Simulation summary

Crystal, Symmetry, System, Functional, Remark, Formation energy (EF = Eg/2) [eV]
Ag2HgSnTe3S, Cm, "Sb on Sn's site, in the growth that favours it most", r2SCAN+rVV10 with HSE06 band edges, -, 0.66
BaCaMgSbP, Cmc2₁, "Sb vacancy defect (Vac_{Sb}), in the growth that favours it most", r2SCAN+rVV10 with HSE06 band edges, further charges may be stable, 0.86
stibnite Sb₂S₃, Pnma, "antisite Sb on the S sublattice (Sb_{S}), site 4c at 0.38 0.25 0.56, in the growth that favours it most", r2SCAN+rVV10 with HSE06 band edges, -, 0.86
BiMgVO5, P21/c, "Mg on Bi's site, in the growth that favours it most", r2SCAN with HSE06 band edges, -, 1.18
CuAlSnSe4, I-4, "Pr on Cu's site, in the growth that favours it most", r2SCAN+rVV10 with HSE06 band edges, further charges may be stable, 2.88
Rb₂AgNbS₄, Fddd, "antisite Nb on the Ag sublattice (Nb_{Ag}), in the growth that favours it most", r2SCAN+rVV10 with HSE06 band edges, -, 2.50
Zn₃WN₄, Pmn2₁, "antisite N on the Zn sublattice (N_{Zn}), site 4b at 0.25 0.33 0.5, in equilibrium with the phases into which the crystal would decompose", r2SCAN with HSE06 band edges, -, 6.15
MgBe₂Te₃, Cc, "I replacing Te (I_{Te}), site 4a at 0.36 0.4 0.1, in the growth that favours it most", r2SCAN+rVV10 with HSE06 band edges, -, 1.10
β-V₂O₅, P2₁/m, "O vacancy defect (Va_{O}), site 2e at 0.68 0.25 0.0, in equilibrium with the phases into which the crystal would decompose", r2SCAN+rVV10 with HSE06 band edges, further charges may be stable, 0.10
MgSn₂O₃, Pnma, "native O interstitial (Oᵢ), in the growth that favours it most", r2SCAN with HSE06 band edges, further charges may be stable, 0.87
In3AlO6, R-3, "Sm on In's site, in the growth that favours it most", r2SCAN with HSE06 band edges, -, 0.92
Ag2HgGeTeSe3, Cm, "Se vacancy, site 2a at 0.83 0 0.7, in the growth that favours it most", r2SCAN+rVV10 with HSE06 band edges, further charges may be stable, 0.80
orthorhombic PbZrO₃, -, "N replacing O (N_{O}), site 4f at 0 0.5 0.27, in the growth that favours it most", r2SCAN with HSE06 band edges, -, 2.78
AgMg₂InS₄, I-42m, "H interstitial (Hᵢ), in the growth that favours it most", r2SCAN with HSE06 band edges, -, 1.29
Ba₂GeSb₄S₁₀, P4₂/mbc, "Te replacing Sb (Te_{Sb}), site 8h at 0.13 0.41 0, in the growth that favours it most", r2SCAN+rVV10 with HSE06 band edges, further charges may be stable, 0.35
BaMg2Sb2, P-3m1, "La on Ba's site, in the growth that favours it most", r2SCAN+rVV10 with HSE06 band edges, -, -0.34